Simulation summary

a (102)-oriented CuDyAs$_2$ surface [P4/nmm, #129] (outermost layer CuAs, subsurface Dy) was studied in r2SCAN, where its outer atoms move out from slab middle (Cu) equals -0.35 Å and its outer atoms move out from slab middle (As) equals 0.01 Å.
Co$_6$TiZr$_2$Sc$_3$ [Cmmm, #65] was studied in r2SCAN (remark: doubtful), where its calculated band gap equals 0.00 eV.